{"formula": "BaN8OSi6", "sg": "#44", "case": "point defect Mn(Si), Wyckoff 8e, fractional coordinates (0.2, 0.34, 0.97), defect formation energy minimized over allowed chemical potentials", "xc": "r2SCAN with HSE06 band edges", "formation energy with Fermi level at valence band top (charge -1) [eV]": 4.73, "formation energy with Fermi level at valence band top (charge -2) [eV]": 7.85, "formation energy with Fermi level at valence band top (charge -3) [eV]": 13.28}
{"formula": "ordered Cd0.5Zn0.5Se", "sg": "#122", "case": "point defect Se(i), in the growth environment that most promotes this defect", "xc": "r2SCAN+rVV10 with HSE06 band edges", "formation energy with Fermi level at valence band top (charge +2) [eV]": 1.34, "formation energy with Fermi level at valence band top (charge +1) [eV]": 1.49, "formation energy with Fermi level at valence band top (charge 0) [eV]": 1.86}